Calculated properties

Co8NiPt2 (space group Cm) / EAM (force field) / v_t (polycrystal): 2.176 km/s / θ_D from elastic constants: 322.2 K
Sc3IrZn2 (space group I4/mmm), ordering with I4/mmm symmetry, 67% of pairs unlike / PET-OMat-S (machine-learned potential) / v_t (polycrystal): 2.494 km/s / θ_D from elastic constants: 316.5 K
Bi5As3Te6 (space group Pm) / PET-OMat-S+D3(BJ) (machine-learned potential) / v_t (polycrystal): 1.528 km/s / θ_D from elastic constants: 162.8 K
V4Co5Pd (space group Cm) / PET-OMat-S (machine-learned potential) / v_t (polycrystal): 2.717 km/s / θ_D from elastic constants: 397.4 K
In2Al2PSb3 (space group P-4m2) / N12 / v_t (polycrystal): 2.459 km/s / θ_D from elastic constants: 265.0 K
Fe6Ge2P (space group P-62m) / DFT (PBEsol) / v_t (polycrystal): 3.164 km/s / θ_D from elastic constants: 466.6 K
In2Al4N3P3 (space group Cm) / DFT (PBEsol) / v_t (polycrystal): 3.643 km/s / θ_D from elastic constants: 476.1 K
GaNbO4 (space group Pnc2) / DFT (PBEsol) / v_t (polycrystal): 3.416 km/s / θ_D from elastic constants: 519.4 K